Simulation summary

## InGa2P2Sb (space group Cm)
PET-OMAD-S (machine-learned potential) results
remark: without LO-TO splitting
top optical phonon: 353 cm⁻¹

## LiAgAl2S4 (space group I-4)
DFT (PBEsol) results
remark: without LO-TO splitting
top optical phonon: 436 cm⁻¹